Calculated properties

Calculations on monoclinic Sc6BiAs3P2 (C2/m, No. 12) with r2SCAN meta-GGA yield a unscreened plasma energy of free electrons of 2.48 eV, a least unscreened plasma energy over polarisations of 2.39 eV, a lowest plasmon of 16.97 eV, a sunlight absorbed by an opaque piece of 58 %, a daylight through a 10 nm film of 31 % and a width of hyperbolic range of 0.00 eV.
Calculations on a Rh3Te2 contact on GaP (100) with r2SCAN meta-GGA yield an interface energy of 0.34 J/m².
Calculations on tetragonal BaCu2InS4 (I-42m, No. 121) with PET-OMAD-S (machine-learned potential) yield a volume of 21.6 Å³ per atom.
With r²SCAN+rVV10, we obtain for monoclinic CuC32N8Cl16 (C2/m, No. 12) an electron mass (along c) of 2.1 m_e.
With r²SCAN+rVV10, we obtain for trigonal CaZn2(BO3)2 (P-3, No. 147) an exfoliation energy of 24.2 meV/Å², an exfoliation energy of 49 meV/atom, an exfoliation energy from a better stacking of 48.5 meV/Å² and a layer ionisation energy of 6.39 eV.
Calculations on rhombohedral YSc2AlO6 (R3, No. 146) with r²SCAN+D3(BJ)-ATM yield a volume of 12.3 Å³ per atom.
Calculations on orthorhombic Mg5Ir6Al (Immm, No. 71) with DFT (PBEsol) yield an elastic Debye temperature of 343.8 K.
Calculations on a P atom occupying a Si lattice site adjacent to a N atom occupying an O lattice site in zircon (ZrSiO4) with HSE06 hybrid DFT (remark: N_O–P_Si(+5) may not be converged; the host may rearrange around N_O–P_Si(+5); the host may rearrange around N_O(+4)) yield a binding energy (positive if they attract) (N_O(+4) + P_Si(+1) → N_O–P_Si(+5)) of -1.85 eV.